{"compound": "In2BiSe", "space_group": "#141", "method": "r2SCAN+rVV10", "Fermi-level DOS projected onto In 5s orbitals (per eV per In atom)": 0.17, "Fermi-level DOS projected onto In 5p orbitals (per eV per In atom)": 0.14, "Fermi-level DOS projected onto Bi 6s orbitals (per eV per Bi atom)": 0.024, "Fermi-level DOS projected onto Bi 6p orbitals (per eV per Bi atom)": 0.29, "Fermi-level DOS projected onto Se 4p orbitals (per eV per Se atom)": 0.15}
{"compound": "Gd4CoCd", "space_group": "#216", "method": "DFT (r2SCAN)", "Fermi-level DOS projected onto Gd 5d orbitals (per eV per Gd atom)": 0.66, "Fermi-level DOS projected onto Gd 4f orbitals (per eV per Gd atom)": 0.028, "Fermi-level DOS projected onto Co 3d orbitals (per eV per Co atom)": 0.36, "Fermi-level DOS projected onto Cd 4d orbitals (per eV per Cd atom)": 0.009}
{"compound": "NbVGaC", "space_group": "#186", "method": "DFT (r2SCAN)", "Fermi-level DOS projected onto Nb 4d orbitals (per eV per Nb atom)": 0.60, "Fermi-level DOS projected onto V 3d orbitals (per eV per V atom)": 1.35, "Fermi-level DOS projected onto Ga 4s orbitals (per eV per Ga atom)": 0.003, "Fermi-level DOS projected onto Ga 4p orbitals (per eV per Ga atom)": 0.15, "Fermi-level DOS projected onto C 2p orbitals (per eV per C atom)": 0.055}
{"compound": "LaCoSn2Bi", "space_group": "P4/mmm", "method": "r2SCAN+rVV10", "Fermi-level DOS projected onto La 5d orbitals (per eV per La atom)": 0.37, "Fermi-level DOS projected onto La 4f orbitals (per eV per La atom)": 0.071, "Fermi-level DOS projected onto Co 3d orbitals (per eV per Co atom)": 0.75, "Fermi-level DOS projected onto Sn 5s orbitals (per eV per Sn atom)": 0.066, "Fermi-level DOS projected onto Sn 5p orbitals (per eV per Sn atom)": 0.57, "Fermi-level DOS projected onto Bi 6s orbitals (per eV per Bi atom)": 0.061}
{"compound": "Mg2VRh5B2", "space_group": "#127", "method": "DFT (r2SCAN)", "Fermi-level DOS projected onto V 3d orbitals (per eV per V atom)": 0.95, "Fermi-level DOS projected onto Rh 4d orbitals (per eV per Rh atom)": 0.25, "Fermi-level DOS projected onto B 2p orbitals (per eV per B atom)": 0.099}
{"compound": "La3Co2Ge7", "space_group": "Cmmm", "method": "DFT (r2SCAN)", "Fermi-level DOS projected onto La 5d orbitals (per eV per La atom)": 0.43, "Fermi-level DOS projected onto La 4f orbitals (per eV per La atom)": 0.11, "Fermi-level DOS projected onto Co 3d orbitals (per eV per Co atom)": 1.13, "Fermi-level DOS projected onto Ge 4s orbitals (per eV per Ge atom)": 0.046, "Fermi-level DOS projected onto Ge 4p orbitals (per eV per Ge atom)": 0.32}
{"compound": "Co2Pd2O7", "space_group": "#227", "method": "r2SCAN+U", "Fermi-level DOS projected onto Co 3d orbitals (per eV per Co atom)": 0.21, "Fermi-level DOS projected onto Pd 4d orbitals (per eV per Pd atom)": 0.14, "Fermi-level DOS projected onto O 2p orbitals (per eV per O atom)": 0.40}
{"compound": "Hf3Sn", "space_group": "#194", "method": "DFT (r2SCAN)", "Fermi-level DOS projected onto Hf 5d orbitals (per eV per Hf atom)": 0.79, "Fermi-level DOS projected onto Sn 5s orbitals (per eV per Sn atom)": 0.008, "Fermi-level DOS projected onto Sn 5p orbitals (per eV per Sn atom)": 0.18}
{"compound": "CuTiS3", "space_group": "Pnma", "method": "DFT (r2SCAN)", "Fermi-level DOS projected onto Cu 3d orbitals (per eV per Cu atom)": 0.62, "Fermi-level DOS projected onto Ti 3d orbitals (per eV per Ti atom)": 0.33, "Fermi-level DOS projected onto S 3p orbitals (per eV per S atom)": 0.56}
{"compound": "EuPdPtAl2", "space_group": "#129", "method": "DFT (r2SCAN)", "Fermi-level DOS projected onto Eu 5d orbitals (per eV per Eu atom)": 0.70, "Fermi-level DOS projected onto Eu 4f orbitals (per eV per Eu atom)": 0.84, "Fermi-level DOS projected onto Pd 4d orbitals (per eV per Pd atom)": 0.26, "Fermi-level DOS projected onto Pt 5d orbitals (per eV per Pt atom)": 0.24, "Fermi-level DOS projected onto Al 3p orbitals (per eV per Al atom)": 0.56}
{"compound": "VMn2Co3", "space_group": "#65", "method": "DFT (r2SCAN)", "Fermi-level DOS projected onto V 3d orbitals (per eV per V atom)": 0.77, "Fermi-level DOS projected onto Mn 3d orbitals (per eV per Mn atom)": 0.23, "Fermi-level DOS projected onto Co 3d orbitals (per eV per Co atom)": 0.17}
{"compound": "YCoGa2", "space_group": "#62", "method": "DFT (r2SCAN)", "Fermi-level DOS projected onto Y 4d orbitals (per eV per Y atom)": 0.58, "Fermi-level DOS projected onto Co 3d orbitals (per eV per Co atom)": 0.85, "Fermi-level DOS projected onto Ga 4s orbitals (per eV per Ga atom)": 0.027, "Fermi-level DOS projected onto Ga 4p orbitals (per eV per Ga atom)": 0.26}
{"compound": "ErCoGe", "space_group": "Pnma", "method": "DFT (r2SCAN)", "Fermi-level DOS projected onto Er 5d orbitals (per eV per Er atom)": 0.33, "Fermi-level DOS projected onto Co 3d orbitals (per eV per Co atom)": 0.55, "Fermi-level DOS projected onto Ge 4s orbitals (per eV per Ge atom)": 0.015, "Fermi-level DOS projected onto Ge 4p orbitals (per eV per Ge atom)": 0.20}
{"compound": "TlPdPu2S4", "space_group": "#63", "method": "DFT (r2SCAN)", "Fermi-level DOS projected onto Tl 6s orbitals (per eV per Tl atom)": 0.022, "Fermi-level DOS projected onto Tl 6p orbitals (per eV per Tl atom)": 0.035, "Fermi-level DOS projected onto Pd 4d orbitals (per eV per Pd atom)": 0.60, "Fermi-level DOS projected onto Pu 6d orbitals (per eV per Pu atom)": 0.082, "Fermi-level DOS projected onto Pu 5f orbitals (per eV per Pu atom)": 1.87, "Fermi-level DOS projected onto S 3p orbitals (per eV per S atom)": 0.16}